Simulation summary

| Crystal | Symmetry | expt. | Functional | Result |
|---|---|---|---|---|
| monoclinic MgMn2Fe2(PO4)4 | Pm | - | r2SCAN+U | largest spin moment within a sphere 4.13 μB |
| C26H20Mn2N4O12P2 | P-1 | - | r2SCAN+rVV10 | largest spin moment within a sphere 4.17 μB |
| NbFeRuGa | F-43m | - | DFT-r2SCAN | largest spin moment within a sphere 0.79 μB |
| orthorhombic bismuth molybdenum oxide BiMoO4 | Pnc2 | - | r2SCAN+U | largest spin moment within a sphere 0.47 μB; best other order less best altermagnet -4.6 meV per magnetic atom |
| triclinic calcium chromium nitride Ca3Cr3N5 | P-1 | - | DFT-r2SCAN | largest spin moment within a sphere 1.74 μB |
| cubic V6RhAu intermetallic | Pm-3 | - | DFT-r2SCAN | largest spin moment within a sphere 0.77 μB |
| tetragonal scandium titanium tin nitride Sc2TiSnN | P4/mmm | - | DFT-r2SCAN | largest spin moment within a sphere 0.61 μB |
| Zr2Cr4Ni3C3 | C2/c | - | DFT-r2SCAN | largest spin moment within a sphere 1.47 μB; best other order less best altermagnet -28 meV per magnetic atom |
| MgNiSi2O6 | C2/c | - | r2SCAN+U | largest spin moment within a sphere 1.72 μB |
| orthorhombic Ti2AuZn intermetallic | Pmmm | - | DFT-r2SCAN | largest spin moment within a sphere 0.77 μB |
| hexagonal manganese zinc indium nitride Mn4ZnInN2 | P-6m2 | - | DFT-r2SCAN | largest spin moment within a sphere 3.33 μB; best other order less best altermagnet -95 meV per magnetic atom |
| hexagonal lanthanum iron iodide La2Fe2I | P6_3/mmc | - | r2SCAN+rVV10 | largest spin moment within a sphere 2.33 μB; best other order less best altermagnet -17 meV per magnetic atom |
| tetragonal CeCd intermetallic | P4/mmm | - | DFT-r2SCAN | largest spin moment within a sphere 1.22 μB |
| monoclinic TaFe6Al5 intermetallic | P2/m | - | DFT-r2SCAN | largest spin moment within a sphere 2.05 μB; best other order less best altermagnet -46 meV per magnetic atom |
| tetragonal V4W3Fe intermetallic | P4/mmm | - | DFT-r2SCAN | largest spin moment within a sphere 2.40 μB |
| LaTiO3 | R-3c | LaTiO3 (orthorhombic, Pnma): ordered moment = 0.45 μB (for Ti, 10 K) | r2SCAN+U | largest spin moment within a sphere 0.64 μB; mean spin splitting in the top 1 eV of filled states 0.003 eV; mean spin splitting in the bottom 1 eV of empty states 0.018 eV |
| Cm6ReO12 | R-3 | - | DFT-r2SCAN | largest spin moment within a sphere 6.29 μB |
| monoclinic potassium silver nickel fluoride K3AgNi2F9 | C2/m | - | r2SCAN+U | largest spin moment within a sphere 1.68 μB |
| orthorhombic chromium tantalate | Cmmm | - | r2SCAN+U | largest spin moment within a sphere 2.45 μB |
| Tl3UTe4 | P2/c | - | r2SCAN+rVV10 | largest spin moment within a sphere 1.86 μB |
| YCuF5 | C2/c | - | r2SCAN+U | largest spin moment within a sphere 0.81 μB; mean spin splitting in the top 1 eV of filled states 0.008 eV; mean spin splitting in the bottom 1 eV of empty states 0.003 eV; best other order less best altermagnet 0.0 meV per magnetic atom |
| cubic thallium uranium oxide TlUO3 | Pm-3m | - | r2SCAN+U | largest spin moment within a sphere 0.94 μB |
| NiSbF5 | P-1 | - | r2SCAN+U | largest spin moment within a sphere 1.74 μB |
| triclinic CaNiP2O7 | P-1 | - | r2SCAN+U | largest spin moment within a sphere 1.75 μB |